Calculated properties

Compound, Symmetry, Functional, Lowest optical phonon at the zone centre (negative if imaginary) [cm⁻¹]
antimony sulfobromide, "C2/m, monoclinic", LDA, 55.34